First-principles data

r2SCAN run on LaRh4Ir2 [I4/mmm] finished: reflectance (450 nm) = 65 %, reflectance (550 nm) = 63 %, reflectance (633 nm) = 64 %, reflectance (650 nm) = 65 %
r2SCAN run on Fr-Au-Ga compound FrAuGa [Cmce] finished: reflectance (450 nm) = 41 %, reflectance (550 nm) = 46 %, reflectance (633 nm) = 41 %, reflectance (650 nm) = 40 %
r²SCAN+U run on copper chromium tungsten oxide (CuCr2WO8) [Cmmm] finished: reflectance (450 nm) = 21 %, reflectance (550 nm) = 18 %, reflectance (633 nm) = 22 %, reflectance (650 nm) = 22 %
r2SCAN run on ordered LaCu2Ga0.5Al1.5 [P-4m2] finished: reflectance (450 nm) = 50 %, reflectance (550 nm) = 51 %, reflectance (633 nm) = 53 %, reflectance (650 nm) = 54 %
r²SCAN+rVV10 run on La2InSe [Cmcm] finished: reflectance (450 nm) = 33 %, reflectance (550 nm) = 40 %, reflectance (633 nm) = 44 %, reflectance (650 nm) = 44 %
r2SCAN run on SrMg9Al2 [I41/amd] finished: reflectance (450 nm) = 82 %, reflectance (550 nm) = 80 %, reflectance (633 nm) = 78 %, reflectance (650 nm) = 78 %
r2SCAN run on Li17Ag3Sn6 [P31m] finished: reflectance (450 nm) = 45 %, reflectance (550 nm) = 41 %, reflectance (633 nm) = 43 %, reflectance (650 nm) = 42 %
r2SCAN run on KBaAu2H6 [C2/c] finished: reflectance (450 nm) = 21 %, reflectance (550 nm) = 14 %, reflectance (633 nm) = 12 %, reflectance (650 nm) = 12 %
r2SCAN run on zirconium niobium nickel phosphide (Zr4NbNi4P4) [I4/m] finished: reflectance (450 nm) = 44 %, reflectance (550 nm) = 44 %, reflectance (633 nm) = 50 %, reflectance (650 nm) = 51 %
r²SCAN+rVV10 run on PrSbTe [P4/nmm] finished: reflectance (450 nm) = 40 %, reflectance (550 nm) = 28 %, reflectance (633 nm) = 34 %, reflectance (650 nm) = 36 %
r2SCAN run on Mg-Ag-Zn compound Mg2Ag5Zn2 [P-6m2] finished: reflectance (450 nm) = 66 %, reflectance (550 nm) = 79 %, reflectance (633 nm) = 81 %, reflectance (650 nm) = 81 %
r2SCAN run on CaCuGa [Imm2] finished: reflectance (450 nm) = 56 %, reflectance (550 nm) = 60 %, reflectance (633 nm) = 62 %, reflectance (650 nm) = 63 %
r2SCAN run on ordered MgIn0.5Ga4.5 [P4/mmm] finished: reflectance (450 nm) = 90 %, reflectance (550 nm) = 90 %, reflectance (633 nm) = 90 %, reflectance (650 nm) = 90 %
r2SCAN run on AsC4Zr6 [Cmcm] finished: reflectance (450 nm) = 43 %, reflectance (550 nm) = 43 %, reflectance (633 nm) = 44 %, reflectance (650 nm) = 45 %
r2SCAN run on rhodium silicide (Rh2Si) [Pnma] finished: reflectance (450 nm) = 50 %, reflectance (550 nm) = 56 %, reflectance (633 nm) = 58 %, reflectance (650 nm) = 59 %
r2SCAN run on Sc-Pt-In compound Sc5PtIn4 [P4/mmm] finished: reflectance (450 nm) = 49 %, reflectance (550 nm) = 47 %, reflectance (633 nm) = 46 %, reflectance (650 nm) = 46 %